Simulation summary

SrAs$_2$O$_6$ (#162), substitutional molybdenum impurity at the arsenic site (MoAs) by r2SCAN with HSE06 band edges -> transition level above valence band (+1/0) 3.00 eV, transition level below conduction band (+1/0) 2.59 eV
amorphous Si–N–O (36.4 at.% Si, 18.2 at.% N and 45.5 at.% O), substitutional zirconium impurity at the silicon site (ZrSi), mean value for the sites sampled by DFT-HSE06 (remark: this method failed its lab check in oxides; a learned potential made the glass; HSE06 spreads holes too much in silica; the carrier often lies away from the defect) -> transition level above valence band (+1/0) 0.24 eV, transition level below conduction band (+1/0) 5.21 eV, transition level above valence band (0/-1) 4.56 eV, transition level below conduction band (0/-1) 0.90 eV
monoclinic zirconium dioxide (#14), niobium–silicon defect pair (NbZr–SiZr) by DFT-HSE06 -> transition level above valence band (+2/+1) 0.60 eV, transition level below conduction band (+2/+1) 4.61 eV, transition level above valence band (+1/0) 4.05 eV, transition level below conduction band (+1/0) 1.16 eV, transition level above valence band (0/-1) 4.42 eV, transition level below conduction band (0/-1) 0.79 eV
CaZrGeO$_5$ (#2), substitutional nitrogen impurity at the oxygen site (NO), lattice site 2i, frac. coords [0.31, 0.89, 0.63] by r2SCAN with HSE06 band edges (remark: further charges may be stable) -> transition level above valence band (0/-1) 2.31 eV, transition level below conduction band (0/-1) 3.35 eV
KBOF$_2$ (#14), substitutional beryllium impurity at the boron site (BeB), Wyckoff 4e, x = 0.08, y = 0.15, z = 0.18 by r2SCAN with HSE06 band edges -> transition level above valence band (0/-1) 2.24 eV, transition level below conduction band (0/-1) 5.87 eV
magnesium orthoborate (Mg$_3$(BO$_3$)$_2$) (#58), boron vacancy (VB) by r2SCAN with HSE06 band edges (remark: further charges may be stable) -> transition level above valence band (-2/-3) 4.77 eV, transition level below conduction band (-2/-3) 2.50 eV
Hf2Pd2AlSb (I-42d), Se on Sb's site by DFT-HSE06 -> transition level above valence band (+1/0) 0.67 eV, transition level below conduction band (+1/0) 0.01 eV
BiRhSe (P213), Br on Se's site by DD-RSH-CAM (remark: further charges may be stable) -> transition level above valence band (+1/0) 0.50 eV, transition level below conduction band (+1/0) 0.02 eV
Li6NBr3 (Ibca), Pm on Li's site, site 16f at 0.18 0.14 0.69 by DFT-HSE06 (remark: 4f levels left out) -> transition level above valence band (+2/+1) 2.25 eV, transition level below conduction band (+2/+1) 1.23 eV, transition level above valence band (+1/0) 3.02 eV, transition level below conduction band (+1/0) 0.47 eV, transition level above valence band (0/-1) 3.40 eV, transition level below conduction band (0/-1) 0.09 eV
ordered BeSn$_{0.5}$Si$_{0.5}$As$_2$ (#82), substitutional aluminum impurity at the tin site (AlSn) by r2SCAN with HSE06 band edges -> transition level above valence band (0/-1) 0.03 eV, transition level below conduction band (0/-1) 1.28 eV
ordered Mg$_{0.4}$Cd$_{0.6}$Te$_{0.2}$S$_{0.8}$ (#119), substitutional indium impurity at the cadmium site (InCd), Wyckoff 4e, x = 0, y = 0, z = 0.19 by DFT-HSE06 (remark: further charges may be stable) -> transition level above valence band (+1/0) 1.73 eV, transition level below conduction band (+1/0) 0.04 eV
CdZnTe2 (Cm), Te vacancy, site 2a at 0.31 0 0.32 by DFT-HSE06 (remark: further charges may be stable) -> transition level above valence band (+2/0) 0.92 eV, transition level below conduction band (+2/0) 0.92 eV
Pb2(BO3)Br (P321), Si on B's site by r2SCAN with HSE06 band edges -> transition level above valence band (+1/-1) 3.23 eV, transition level below conduction band (+1/-1) 1.06 eV
double perovskite Sr$_2$CaMoO$_6$, substitutional cobalt impurity at the molybdenum site (CoMo) by r2SCAN with HSE06 band edges -> transition level above valence band (+1/0) 0.99 eV, transition level below conduction band (+1/0) 2.80 eV, transition level above valence band (0/-1) 1.32 eV, transition level below conduction band (0/-1) 2.46 eV, transition level above valence band (-1/-2) 2.18 eV, transition level below conduction band (-1/-2) 1.60 eV
alpha-quartz silica (#154), carbon–oxygen defect pair ($\mathrm{C_{Si}}$–$\mathrm{O_{i}}$) by PBE0 (remark: C_Si–O_i(-2) is lower with its parts further apart) -> transition level above valence band (0/-2) 5.20 eV
Sr2GeO4 (Pna21), N on O's site, site 4a at 0.25 0.51 0.36 by DFT-HSE06 -> transition level above valence band (+3/+2) 0.69 eV, transition level below conduction band (+3/+2) 4.78 eV, transition level above valence band (0/-1) 2.58 eV, transition level below conduction band (0/-1) 2.89 eV
CaBi6V4O20 (P-1), Co on V's site, site 2i at 0.34 0.38 0.25 by r2SCAN with HSE06 band edges -> transition level above valence band (-1/-2) 2.17 eV, transition level below conduction band (-1/-2) 1.82 eV, transition level above valence band (-2/-3) 2.85 eV, transition level below conduction band (-2/-3) 1.14 eV
strontium scandate (SrSc$_2$O$_4$) (#62), scandium self-interstitial ($\mathrm{Sc_{i}}$) by DD-RSH-CAM -> transition level above valence band (+3/+2) 4.71 eV, transition level below conduction band (+3/+2) 1.83 eV
ordered ZnSiAs$_{0.5}$P$_{1.5}$ (#5), substitutional holmium impurity at the zinc site (HoZn) by r2SCAN with HSE06 band edges (remark: 4f levels left out) -> transition level above valence band (+1/0) 1.75 eV, transition level below conduction band (+1/0) 0.15 eV
β-silicon nitride, carbon–magnesium defect pair (CSi–MgSi) by PBE0 (remark: some electrons of C_Si–Mg_Si(-4) may be the host's own; C_Si–Mg_Si(-4) may not be converged) -> transition level above valence band (-2/-4) 5.38 eV
In$_2$SnO$_5$ (#63), indium-on-tin antisite defect (InSn) by r2SCAN with HSE06 band edges -> transition level above valence band (+2/+1) 0.48 eV, transition level below conduction band (+2/+1) 2.44 eV, transition level above valence band (0/-1) 1.27 eV, transition level below conduction band (0/-1) 1.65 eV
amorphous Y–O (40 at.% Y and 60 at.% O), nickel interstitial ($\mathrm{Ni_{i}}$), mean value for the sites sampled by DFT-r2SCAN (remark: the same calculation in HSE06 failed its lab check; a learned potential made the glass) -> transition level above valence band (+3/+2) 0.41 eV, transition level above valence band (+2/+1) 1.77 eV, transition level above valence band (+1/0) 2.58 eV
Nb$_2$PS$_{10}$ (#18), substitutional fluorine impurity at the sulfur site (FS), Wyckoff position 4c at (0.19, 0.72, 0.07) by DFT-HSE06 -> transition level above valence band (+1/0) 0.67 eV, transition level below conduction band (+1/0) 1.69 eV, transition level above valence band (0/-1) 0.91 eV, transition level below conduction band (0/-1) 1.44 eV
ordered Mg$_{0.5}$Zn$_{0.5}$Te (#122), substitutional lithium impurity at the zinc site (LiZn) by r2SCAN+rVV10 with HSE06 band edges (remark: further charges may be stable) -> transition level above valence band (0/-1) 0.24 eV, transition level below conduction band (0/-1) 2.55 eV